gamma-elemental gallium / r2SCAN, with independent particles / k (film, λ = 193 nm): 2.22 / film refractive index at 193 nm: 0.24
AgPd(SO4)2 (P-1) / DFT (r2SCAN) / EFG tensor eigenvalue Vzz for Ag: 3.46 ×10²¹ V/m² / asymmetry parameter of the electric field gradient at Ag: 0.32 / EFG tensor eigenvalue Vzz for S: -2.92 ×10²¹ V/m² / asymmetry parameter of the electric field gradient at S: 0.71 / magnitude of CQ(S): 4.90 MHz / max. NQR freq. (S): 2.65 MHz